Q: What does DFT-HSE06 give for L12 TaRh$_{3}$ (Pm$\bar{3}$m) (uniaxial strain ε = -2.4% along [110])?
A: The wavenumber of the lowest-lying optical phonon at the Brillouin zone centre (negative if imaginary) is 124.7 cm-1.

Task: estimate the PET-OMat-S (machine-learned potential) result for trigonal In$_{4}$NP$_{2}$Sb (P3m1).
Answer: wavenumber of the lowest-lying optical phonon at the Brillouin zone centre (negative if imaginary) 27.20 cm-1

Task: estimate the DFT-PBEsol result for trigonal NaInHfF$_{6}$ (P312).
Answer: wavenumber of the lowest-lying optical phonon at the Brillouin zone centre (negative if imaginary) 52.28 cm-1, average high-frequency dielectric constant 2.413, directionally averaged long-wavelength refractive index 1.553 and optical birefringence (extraordinary minus ordinary) 0.017

Q: What does DFT-r2SCAN give for orthorhombic Ti$_{4}$Pt$_{4}$Sn$_{3}$Si (Pmm2)?
A: The wavenumber of the lowest-lying optical phonon at the Brillouin zone centre (negative if imaginary) is 77.69 cm-1, the average lattice thermal conductivity at 300 K is 13.30 W/(m K) and the isotopically pure lattice thermal conductivity κ$_{pure}$ at 300 K, averaged over x, y and z is 13.52 W/(m K).

Q: What does PET-OMAD-S (machine-learned potential) give for rhombohedral Pb$_{4}$MgSe$_{5}$ (R$\bar{3}$m)?
A: The wavenumber of the lowest-lying optical phonon at the Brillouin zone centre (negative if imaginary) is 32.10 cm-1.

Task: estimate the r2SCAN+D3(BJ) result for CaBr2 (R-3m).
Answer: wavenumber of the lowest-lying optical phonon at the Brillouin zone centre (negative if imaginary) 101.5 cm-1, average lattice thermal conductivity at 300 K 2.985 W/(m K), phonon thermal conductivity perpendicular to the c-axis at 300 K 4.002 W/(m K) and isotopically pure lattice thermal conductivity κ$_{pure}$ at 300 K, averaged over x, y and z 3.008 W/(m K)

Q: What does DFT-PBEsol give for hexagonal BaAgSn (P6$_{3}$/mmc)?
A: The wavenumber of the lowest-lying optical phonon at the Brillouin zone centre (negative if imaginary) is 49.01 cm-1, the ρ$_{ph}$(300 K) in the ab plane is 61.36 micro-ohm cm, the 300 K lattice-scattering resistivity along c is 195.8 micro-ohm cm, the λ is 0.857 and the electron mean free path (EMFP) at 300 K is 2.727 nm.

Task: estimate the DFT-r2SCAN result for rhombohedral PbMnF$_{6}$ (R$\bar{3}$m).
Answer: wavenumber of the lowest-lying optical phonon at the Brillouin zone centre (negative if imaginary) -46.22 cm-1

Task: estimate the DFT-PBEsol result for rhombohedral ordered RbBr$_{0.5}$I$_{0.5}$ (R$\bar{3}$m).
Answer: wavenumber of the lowest-lying optical phonon at the Brillouin zone centre (negative if imaginary) 56.90 cm-1

Task: estimate the DFT-r2SCAN result for tetragonal NbIr (P4/mmm).
Answer: wavenumber of the lowest-lying optical phonon at the Brillouin zone centre (negative if imaginary) 146.0 cm-1

Q: What does MACE-MPA-0 (machine-learned potential) give for rhombohedral V$_{6}$Mo (R$\bar{3}$)?
A: The wavenumber of the lowest-lying optical phonon at the Brillouin zone centre (negative if imaginary) is 157.6 cm-1.

Q: What does MACE-MPA-0 (machine-learned potential) give for tetragonal TaTiSi (I4/mmm)?
A: The wavenumber of the lowest-lying optical phonon at the Brillouin zone centre (negative if imaginary) is 93.47 cm-1.

Task: estimate the r2SCAN+D3(BJ) result for tetragonal CsMg$_{4}$PAs$_{2}$ (P4/mmm) (at 3 GPa).
Answer: wavenumber of the lowest-lying optical phonon at the Brillouin zone centre (negative if imaginary) 64.43 cm-1, average high-frequency dielectric constant 6.579 and directionally averaged long-wavelength refractive index 2.565

Task: estimate the DFT-HSE06 result for tetragonal FeCo$_{2}$NiN (P4/mmm) (with the lattice vectors of FeCo$_{2}$PdN).
Answer: wavenumber of the lowest-lying optical phonon at the Brillouin zone centre (negative if imaginary) 107.3 cm-1

Q: What does DFT-PBEsol give for monoclinic TlAlCl$_{2}$F$_{4}$ (C2/m) (with the lattice vectors of TlGaCl$_{2}$F$_{4}$)?
A: The wavenumber of the lowest-lying optical phonon at the Brillouin zone centre (negative if imaginary) is 70.56 cm-1, the average high-frequency dielectric constant is 3.162 and the directionally averaged long-wavelength refractive index is 1.778.

Task: estimate the DFT-PBEsol result for WCu4 (I4/m).
Answer: wavenumber of the lowest-lying optical phonon at the Brillouin zone centre (negative if imaginary) 135.3 cm-1, ρ$_{ph}$(300 K) in the ab plane 36.81 micro-ohm cm, 300 K lattice-scattering resistivity along c 35.60 micro-ohm cm, λ 0.322 and electron mean free path (EMFP) at 300 K 3.871 nm

Q: What does DFT-PBEsol give for monoclinic Sr$_{3}$Al$_{2}$As$_{3}$P (C2) (uniaxial strain ε = +2.4% along [100])?
A: The wavenumber of the lowest-lying optical phonon at the Brillouin zone centre (negative if imaginary) is 56.27 cm-1.

Q: What does DFT-PBEsol give for tetragonal ZrTiW$_{2}$Si$_{2}$ (P4mm)?
A: The wavenumber of the lowest-lying optical phonon at the Brillouin zone centre (negative if imaginary) is 128.0 cm-1.

Task: estimate the DFT-PBEsol result for InGa3N4 (Pm).
Answer: wavenumber of the lowest-lying optical phonon at the Brillouin zone centre (negative if imaginary) 102.5 cm-1

Q: What does DFT-HSE06 give for NbPtAl2 (P4/mmm) (-0.75% uniaxial strain along [001])?
A: The wavenumber of the lowest-lying optical phonon at the Brillouin zone centre (negative if imaginary) is 96.63 cm-1.

Q: What does DFT-PBEsol give for Ga4AsSb3 (Amm2)?
A: The wavenumber of the lowest-lying optical phonon at the Brillouin zone centre (negative if imaginary) is 40.07 cm-1, the average lattice thermal conductivity at 300 K is 18.31 W/(m K) and the isotopically pure lattice thermal conductivity κ$_{pure}$ at 300 K, averaged over x, y and z is 18.61 W/(m K).
In the lab, GaAs0.25Sb0.75 (alloy, F-43m) shows a thermal conductivity of 0.058 W/(cm K) (ceramic, 300 K, total, hot pressed).